Calculated properties

formula  symmetry  theory  calculated Kane energy of the transition across the least direct gap [eV]
In2Te3Se2  Cm  r²SCAN+rVV10  1.88
AsSe2  C2  r²SCAN  0.54
LaMgZnNbN4  No. 144  r²SCAN  0.04